Computed values

When AgAlSe2 (I-42d) is measured, the refractive index is 2.47 (chalcopyrite). With r2SCAN, we obtain for chalcopyrite silver aluminum selenide a frequency of the lowest Γ-point optical mode (negative values denote imaginary frequencies) of 27.73 cm-1, a mean electronic dielectric constant ε∞ of 6.099 and an isotropically averaged refractive index n(λ → ∞) of 2.470. Calculations on Ba2BiTaO6 (C2/m) with r²SCANh yield an enthalpy of formation of -2.8 eV atom⁻¹. Calculations on holes in Ba2Mg3F10 (C2/m) with r²SCAN+SOC (remark: The holes are so heavy that they may hop rather than move in bands, which the calculation assumes) yield a thermoelectric power at 900 K and a carrier density of 1e+18 cm⁻³ of 879 uV/K, a thermoelectric power at 900 K and a carrier density of 1e+19 cm⁻³ of 680 uV/K, a thermoelectric power at 900 K and a carrier density of 1e+20 cm⁻³ of 482 uV/K and a thermoelectric power at 900 K and a carrier density of 1e+21 cm⁻³ of 286 uV/K. Calculations on rhombohedral Al2In3As5 (No. 160) (pressure: 4 GPa) with HSE06 yield a frequency of the lowest Γ-point optical mode (negative values denote imaginary frequencies) of 34.08 cm-1. Calculations on a LiGa(110) [Fd-3m]/CdSe(110) [F-43m] stack, lattice match 2 with r²SCAN+rVV10 yield a minimum interfacial distance of 2.49 Å and an interfacial dipole energy of -0.264 eV. Calculations on P on Si's site next to P on Si's site in Si2N2O (Cmc21) with r2SCAN (remark: some electrons of P_Si–P_Si(-4) may be the host's own; P_Si–P_Si(-4) may not be converged) yield an E(2−/4−) - E_VBM of 5.60 eV. With r²SCAN+rVV10 and r²SCAN, we obtain for tetragonal InAgSiSe4 (No. 82) a most intense Raman peak of 134 cm-1, a Raman peak area percent (strongest line) of 33, an absolute Raman efficiency of the dominant peak of 3000 ×10⁻⁹ per cm per sr, a Raman efficiency summed over all modes of 8900 ×10⁻⁹ per cm per sr and an isotropic average of the electronic dielectric tensor of 7.10. Calculations on triclinic TiPaFe2O6 (No. 1) with HSE06 yield a calculated minimum direct band gap of 2.17 eV and a calculated band gap in the presence of spin-orbit coupling of 2.08 eV. With HSE06, we obtain for orthorhombic ThLiRbTe3 (No. 63) a calculated minimum direct band gap of 2.34 eV, a calculated band gap in the presence of spin-orbit coupling of 2.00 eV and a calculated smallest direct gap including spin–orbit coupling (SOC) of 2.14 eV. Calculations on hexagonal PbNaAs (No. 186) with r²SCAN+rVV10 yield a convex hull distance ΔE_hull of 0.0 meV atom⁻¹, an E_coh per atom of 2.80 eV atom⁻¹, a density ρ of 6.05 g/cm³ and a formation energy with SOC of -0.346 eV atom⁻¹. With HISS, we obtain for tetragonal Al6Co4NbTa (No. 139) an atomic volume of 13 A^3/atom. With r2SCAN, we obtain for monoclinic Nb3TaMg2N6 (No. 12) an atomic volume of 10 A^3/atom. Calculations on cubic GaCuPtMn (No. 216) with r2SCAN yield an enthalpy of formation of -0.4 eV atom⁻¹. With r²SCAN shifted to the HSE06 gap, we obtain for monoclinic UCr2Na2S6 (No. 12) a calculated blueshift of the absorption onset from the bandgap of 0.09 eV, a photon energy at which the direct absorption coefficient reaches 10 μm⁻¹ of 2.80 eV, a direct-transition absorption coefficient α(589 nm) of 2.6 per μm and an ideal solar cell efficiency for a 0.5 μm thick absorber with direct absorption only of 23.6 %. Calculations on Ti2PtS2Se4 (P3m1) (on the lattice of Sn2PtS2Se4) with rVV10 yield a frequency of the lowest Γ-point optical mode (negative values denote imaginary frequencies) of -64.12 cm-1. Calculations on trigonal GaNiCuF6 (No. 163) with HSE06 yield a highest Ni on-site moment magnitude within atom-centered spheres of 1.76 μ_B. Calculations on orthorhombic AlFe3Mn4 (No. 71) with MACE-MPA-0 (machine-learned potential) yield an enthalpy of formation of -0.1 eV atom⁻¹. Calculations on Mg3IrGa3Ge2 (P31m) with r2SCAN yield a length of lattice vector a of 6.798 Å and a unit-cell edge length c of 3.926 Å. Calculations on Hf3Ni2IrGa3 (P-62m) with r2SCAN yield a partial DOS of Hf 5d states at EF per eV and Hf atom of 0.58, a partial DOS of Ni 3d states at EF per eV and Ni atom of 0.34, a partial DOS of Ir 5d states at EF per eV and Ir atom of 0.49, a partial DOS of Ga 4s states at EF per eV and Ga atom of 0.012 and a partial DOS of Ga 4p states at EF per eV and Ga atom of 0.32. With r2SCAN, we obtain for orthorhombic Sn2ZnCa3 (No. 62) an EFG Vzz (Zn) of 7.72 ×10²¹ V/m², a η of the EFG at Zn of 0.01, a modulus of the zinc nuclear quadrupole coupling e²Qq/h of 22.8 MHz and a maximum zinc nuclear quadrupole resonance (NQR) frequency of 6.84 MHz. With r²SCAN+rVV10, we obtain for triclinic C26H24CoN10O4S4 (No. 2) an enthalpy of formation of -0.1 eV atom⁻¹. With PBEsol, we obtain for AgPAsN (P1) an enthalpy of formation of 0.1 eV atom⁻¹. Calculations on orthorhombic Cu6Mg6Sr (No. 71) with r2SCAN yield a Re(ε) at 633 nm of -17 and an imaginary permittivity ε″ at 633 nm of 6.6. With LDA, we obtain for In on the Zn site (site 1 of 2) in tetragonal Zn4LaMg8 (No. 139) (1 of 16 replaced) (remark: doubtful) an electronic DOS in a window of about ±0.4 eV centered on the Fermi energy of 0.301 states/eV per atom. Calculations on cubic PdK2H6 (No. 225) with r2SCAN yield an enthalpy of formation of -0.3 eV atom⁻¹. With r2SCAN, we obtain for tetragonal Al3Ir4Ti (No. 139) a L* of 75, an a* value of 1, a b* coordinate in CIELAB colour space of 2 and a CIELAB chroma C* of 2. Calculations on monoclinic Pt8Fe2V (No. 12) with r2SCAN yield a total magnetic moment per atom of 0.6 μB/atom. With r2SCAN, we obtain for trigonal RuPdBaO6 (No. 149) an absorption cross section per unit volume of a small sphere in water from 400 to 700 nm of 13 μm²/μm³ and an absorption cross section per unit volume of a small sphere in water from 700 to 1350 nm of 2.9 μm²/μm³. With r²SCAN+rVV10 with HSE06 band edges, we obtain for TaS2(0001) [P63/mmc] on a BaSnO3(100) [Pm-3m] substrate (remark: this method failed a lab check: a barrier's change between two metals on one substrate) an Ec − EF at the interface of 1.67 eV and an EF − Ev at the interface of 0.919 eV. Calculations on Ba3Mg4In4 (Immm) with r2SCAN yield a barium 5p occupation number per atom of 6.0, a centre of gravity of the occupied Ba 5p states with respect to the Fermi energy of -13.77 eV, an indium 5s occupation number per atom of 1.6, a centre of gravity of the occupied In 5s states with respect to the Fermi energy of -5.20 eV, an indium 5p occupation number per atom of 3.3 and a centre of gravity of the occupied In 5p states with respect to the Fermi energy of -1.25 eV. Calculations on tetragonal Pd2SrGe2 (No. 139) with r2SCAN yield an ωp (E ∥ a) of 5.4 eV and a ħω_p,c of 5.6 eV. With r²SCAN+rVV10 shifted to the HSE06 gap, we obtain for trigonal Pd2MnO6 (No. 162) a refractive index at 589 nm (E ⊥ c) of 3.27 and a refractive index n in the crystallographic c direction at λ = 589 nm of 2.49.